PBEsol run on LaAgOS (space group P3m1) finished: cell volume V (Z = 1) = 85.51 Å³
r2SCAN run on Co3Pt2Ni3 (space group R3m) finished: cell volume V (hexagonal axes, 24 atoms) = 290.9 Å³
rSCAN run on ZrPtPdZn (space group F-43m) finished: cell volume V = 262.5 Å³, number of atoms in the cell = 16
r2SCAN run on LaAg2Al4Si (space group P4/nmm) finished: cell volume V = 311.0 Å³, number of atoms in the cell = 16
MACE-MPA-0 (machine-learned potential) run on Y6CoNiTe2 (space group Pm) finished: cell volume V = 261.7 Å³, number of formula units Z = 1
PET-OMat-S (machine-learned potential) run on Hg2BeSeTe2 (space group P3m1) finished: cell volume V (6 atoms) = 180.9 Å³
HSE06 run on Hf6C (space group P-31m) finished: cell volume V = 142.7 Å³, number of formula units Z = 1
PET-OMat-S (machine-learned potential) run on LiSc4Co2 (space group R-3m) finished: cell volume V (hexagonal axes) = 378.7 Å³, number of atoms in the cell = 21, volume per atom = 18.03 Å³
r2SCAN run on InPb (space group I4_1md) finished: cell volume V (8 atoms) = 239.7 Å³
PBEsol run on Tl2NbBr6 (space group C2/m) finished: cell volume V (18 atoms) = 540.3 Å³
PBE run on B1 VC finished: cell volume V = 71.81 Å³, number of atoms in the cell = 8
r2SCAN run on MnCrVSe3 (space group Cc) finished: cell volume V (24 atoms) = 457.9 Å³, volume per atom = 19.08 Å³
r²SCAN+rVV10 run on Cs2P2S6 (space group Immm) finished: cell volume V (20 atoms) = 587.8 Å³
r2SCAN run on Fr2RbInF6 (space group Fm-3m) finished: cell volume V = 865.2 Å³, number of formula units Z = 4, volume per atom = 21.63 Å³
PBE run on NaCrWS4 (space group P2/m) finished: cell volume V = 139.8 Å³, number of atoms in the cell = 7, volume per atom = 19.97 Å³
MACE-MPA-0+D3(BJ) (machine-learned potential) run on ordered Ge1.5Si1.5N4 (space group R3) finished: cell volume V (hexagonal axes) = 442.4 Å³, number of atoms in the cell = 42
rev-vdW-DF2 run on Sn5ZnO6 (space group P4mm) finished: cell volume V (Z = 1) = 213.0 Å³
PBE run on Ba3Rh4Pb4 (space group I4/mmm) finished: cell volume V (22 atoms) = 631.4 Å³
LDA run on Pt4AuCuSn2 (space group Amm2) finished: cell volume V (16 atoms) = 255.4 Å³
HSE06 run on Ti5Ge3 (space group P6_3/mcm) finished: cell volume V (Z = 2) = 253.3 Å³
PBEsol run on Cs2TiBr5I (space group I4mm) finished: cell volume V = 625.3 Å³, number of formula units Z = 2
PBE run on HgZnSeTe (space group R3m) finished: cell volume V (hexagonal axes) = 294.0 Å³, number of atoms in the cell = 12
r²SCANh run on NaPbMgInSe4 (space group Imma) finished: cell volume V (32 atoms) = 776.0 Å³
PBEsol run on NaSnP (space group P6_3mc) finished: cell volume V (6 atoms) = 150.8 Å³, volume per atom = 25.13 Å³
PBE run on BaMgSiSe4 (space group Ama2) finished: cell volume V = 838.0 Å³, number of formula units Z = 4, volume per atom = 29.93 Å³
LDA run on Ti6InSn (space group P-6m2) finished: cell volume V (8 atoms) = 134.2 Å³
PBEsol run on Na2LiS3 (space group Amm2) finished: cell volume V (Z = 4) = 483.2 Å³
revPBE run on LiCrGe2O6 (space group P21/c) finished: cell volume V (40 atoms) = 462.0 Å³, volume per atom = 11.55 Å³
r2SCAN run on MgCdZnS3 (space group P63mc) finished: cell volume V (Z = 2) = 269.8 Å³
r²SCAN+rVV10 run on NaBaAgHfSe4 (space group I-4) finished: cell volume V (Z = 2) = 457.5 Å³, volume per atom = 28.59 Å³
MACE-MPA-0 (machine-learned potential) run on ordered GaP0.5Sb0.5 (space group P-4m2) finished: cell volume V (4 atoms) = 99.84 Å³, volume per atom = 24.96 Å³
r2SCAN run on Cr4Ge2CN (space group P-3m1) finished: cell volume V = 94.32 Å³, number of atoms in the cell = 8